- film of Hf3Os on a-Al2O3: r2SCAN with HSE06 band edges (remark: a learned potential made the glass; doubtful) p-SBH 4.867 eV
- film of crystalline Ir on a-HfO2: r2SCAN with HSE06 band edges (remark: a learned potential made the glass; doubtful) p-SBH 2.796 eV
- film of largely disordered PbPd on a-HfSiO4, interfacial oxygen 4.5 nm⁻²: r2SCAN with HSE06 band edges (remark: a learned potential made the glass; doubtful) p-SBH 3.457 eV
- film of crystalline MoTa on a-Al2O3, interfacial oxygen 7 nm⁻²: r2SCAN with HSE06 band edges (remark: a learned potential made the glass; doubtful) p-SBH 3.58 eV
- GaN/a-Zr0.7Ta0.3O2.15 interface: r2SCAN with hybrid band edges (remark: a learned potential made the glass) E_v(semiconductor) - E_v(insulator) 1.031 eV
- monolayer Bi2Se3 on Pb(111): r2SCAN+rVV10 with HSE06 band edges (remark: this method failed a lab check: a barrier's change between two contacts, against spectra) p-SBH 1.75 eV
- film of Nb3Mg on a-SiO2: r2SCAN with HSE06 band edges (remark: a learned potential made the glass; doubtful) p-SBH 5.91 eV
- largely disordered Ca3Mo on amorphous HfSiO4 with 7 O/nm² between them: r2SCAN with HSE06 band edges (remark: a learned potential made the glass; doubtful) p-SBH 5.181 eV
- film of Nb3Zn on a-ZrO2: r2SCAN with HSE06 band edges (remark: a learned potential made the glass; doubtful) p-SBH 4.052 eV
- film of Ni3Bi on a-SiO2: r2SCAN with HSE06 band edges (remark: a learned potential made the glass; doubtful) p-SBH 5.144 eV
- film of SnTi on a-Al2O3: r2SCAN with HSE06 band edges (remark: a learned potential made the glass; doubtful) p-SBH 4.267 eV
- film of Pb3Nb on a-ZrO2: r2SCAN with HSE06 band edges (remark: a learned potential made the glass; doubtful) p-SBH 3.739 eV
- I4/mmm NbPd3(112) on Pbcn BiVO4(010): r2SCAN+rVV10 with HSE06 band edges (remark: this method failed a lab check: a barrier's change between two metals on one substrate) p-SBH 2.89 eV
- Si(001)/a-AlN interface: r2SCAN with hybrid band edges (remark: a learned potential made the glass; doubtful; this method failed its lab check) E_v(semiconductor) - E_v(insulator) 1.98 eV [measured: the interface of Si with AlN: valence band offset = 2.8 eV (in size, film, XPS)]
- film of largely disordered Ca3Al on a-Al2O3: r2SCAN with HSE06 band edges (remark: a learned potential made the glass; doubtful) p-SBH 5.237 eV
- film of crystalline Nb3MoC4 on a-Al2O3, interfacial oxygen 7 nm⁻²: r2SCAN with HSE06 band edges (remark: a learned potential made the glass; doubtful) p-SBH 3.687 eV
- film of Sb3Zr on a-SiO2: r2SCAN with HSE06 band edges (remark: a learned potential made the glass; doubtful) p-SBH 4.80 eV
- GaN/a-Al0.9Er0.1O1.5 interface: r2SCAN with hybrid band edges (remark: a learned potential made the glass; 4f levels left out) E_v(semiconductor) - E_v(insulator) 1.46 eV
- film of crystalline HfNbC2 on a-HfO2, interfacial oxygen 7 nm⁻²: r2SCAN with HSE06 band edges (remark: a learned potential made the glass; doubtful) p-SBH 3.938 eV
- 4H-SiC/a-B0.8La0.2O1.5 interface: r2SCAN with hybrid band edges (remark: a learned potential made the glass) E_v(semiconductor) - E_v(insulator) 2.427 eV
- 4H-SiC/a-Ga0.9Sr0.1O1.45 interface: r2SCAN with hybrid band edges (remark: a learned potential made the glass) E_v(semiconductor) - E_v(insulator) 2.651 eV
- largely disordered Ca3Au on amorphous HfO2 with 7 O/nm² between them: r2SCAN with HSE06 band edges (remark: a learned potential made the glass; doubtful) p-SBH 4.681 eV
- film of largely disordered Zr3La on a-HfSiO4, interfacial oxygen 4.5 nm⁻²: r2SCAN with HSE06 band edges (remark: a learned potential made the glass; doubtful) p-SBH 5.063 eV
- GaN/a-Ge0.5Ta0.5O1.93N0.21 interface: r2SCAN with hybrid band edges (remark: a learned potential made the glass) E_v(semiconductor) - E_v(insulator) 0.937 eV